Calculated properties

r2SCAN gives MnPd<sub>8</sub>Cu<sub>2</sub> in No. 12 a cell volume V (Z = 2) of 315.3 Å³ and a volume per atom of 14.33 Å³.